Calculated properties

DFT (PBE) predicts that hexagonal PbCrEr in P-62m has a unit cell volume of 209.3 Å³ and a number of atoms in the cell of 9.
r2SCAN+rVV10 predicts that LiTlAl2Br8 in P-3 has a unit cell volume (12 atoms) of 351.4 Å³ and a volume per atom of 29.28 Å³.
PW91 predicts that orthorhombic GaInAg2Te4 in Ama2 has a unit-cell volume (32 atoms) of 1094 Å³.
PET-OMat-S (machine-learned potential) predicts that cubic AlCo2Mn in Fm-3m has a unit cell volume of 183.6 Å³ and a number of atoms in the cell of 16.
r2SCAN+rVV10 predicts that orthorhombic Sn2BaNa in Amm2 has a volume of the conventional unit cell (8 atoms) of 286.2 Å³.
DFT (r2SCAN) predicts that monoclinic TaZnCaN3 in Cc has a unit cell volume of 346.6 Å³ and a number of atoms in the cell of 24.
r2SCAN+D4+SOC predicts that Mg2Hg2S2SeTe in Cm has a unit-cell volume of 433.0 Å³, a number of atoms in the cell of 16 and a volume per atom of 27.06 Å³.
GAM predicts that orthorhombic Zn2PbTe3 in Imm2 has a conventional cell volume (Z = 2) of 447.2 Å³.
DFT (PBEsol) predicts that orthorhombic InAl5P2As3Sb in Pmm2 has a unit-cell volume of 285.6 Å³ and a number of formula units Z of 1.
hybrid DFT (HSE06) gives tetragonal WCdBa2O6 in I4/m a volume of the conventional unit cell (Z = 2) of 291.2 Å³ and a volume per atom of 14.56 Å³.
DFT (PBEsol) predicts that Nb6InSi in Pm-3 has a unit cell volume (8 atoms) of 137.5 Å³ and a volume per atom of 17.19 Å³.
DFT (PBEsol) gives cubic Cd3MgBa4 in Im-3m a cell volume V of 582.0 Å³ and a number of atoms in the cell of 16.
DFT (r2SCAN) gives trigonal AlIn2Sb3 in P-3m1 a unit cell volume of 159.8 Å³, a number of formula units Z of 1 and a volume per atom of 26.63 Å³.
WC predicts that CaZnSi3 in I4mm has a cell volume (Z = 2) of 182.2 Å³.
DFT (r2SCAN) predicts that Sc2GeN in P63/mmc has a unit cell volume (Z = 2) of 123.0 Å³.
rMS-RPBEl gives cubic metallic silver in Pm-3n a unit cell volume (8 atoms) of 142.8 Å³.
DFT (PBEsol) gives tetragonal RuTa2 in P4/mmm a cell volume of 97.13 Å³, a number of formula units Z of 2 and a volume per atom of 16.19 Å³.
DFT (PBEsol) gives cubic PdCo in Pm-3m a unit cell volume of 25.85 Å³ and a number of atoms in the cell of 2.
r2SCAN+U+rVV10 predicts that orthorhombic SnMnNaO4 in Pnma has a unit-cell volume of 318.1 Å³ and a number of atoms in the cell of 28.
DFT (PBEsol) predicts that monoclinic ReLa2O6 in P21/c has a cell volume (Z = 2) of 261.7 Å³ and a volume per atom of 14.54 Å³.
SevenNet-0 (machine-learned potential) predicts that LuBiO2 in R-3m has a cell volume V (hexagonal axes) of 216.4 Å³ and a number of atoms in the cell of 12.
EAM (force field) predicts that hexagonal PtCo2Fe in P-6m2 has a volume of the conventional unit cell (Z = 1) of 48.06 Å³.
DFT (PBE) predicts that orthorhombic Cu3BrI2 in Imm2 has a conventional cell volume (12 atoms) of 318.6 Å³.
MACE-MPA-0 (machine-learned potential) gives rhombohedral RuBiO3 in R3c a cell volume V (hexagonal axes) of 383.6 Å³ and a number of formula units Z of 6.